{"compound": "Ca2BiF", "space_group": "P21/c", "method": "PET-MAD-S 1.6+D3(BJ) (machine-learned potential)", "volume of the conventional unit cell [Å³]": 418.8, "number of atoms in the cell": 16}
{"compound": "Sc3Hf3MnTe2", "space_group": "P-62m", "method": "MACE-MPA-0 (machine-learned potential)", "volume of the conventional unit cell [Å³]": 195.5, "number of formula units Z": 1, "volume per atom [Å³]": 21.72}
{"compound": "Hf2Ir2Co2ZnIn", "space_group": "P-4m2", "method": "MS0", "volume of the conventional unit cell [Å³]": 122.2, "number of atoms in the cell": 8}
{"compound": "LiLuSe2", "space_group": "I41/amd", "method": "HSE06", "volume of the conventional unit cell (16 atoms) [Å³]": 356.6, "volume per atom [Å³]": 22.29}